Computed values

PBEsol predicts that orthorhombic HfO4Sn (Cmmm, #65) has a lowest optical-branch frequency at the BZ center (negative for an imaginary mode) of 119.2 cm^-1, a Tr(κL)/3 at room temperature of 30.20 W m⁻¹ K⁻¹ and an average κL at room temperature (isotopically pure) of 30.75 W m⁻¹ K⁻¹. r2SCAN gives trigonal Cu2PtSc3 (P-3m1, #164) a compression modulus of 112 GPa. r2SCAN gives rhombohedral NaS2Sm (R-3m, #166) an average volume per atom of 23.7 Å^3/atom. r2SCAN gives TiCoGe2 (Pbam) a compression modulus of 154 GPa.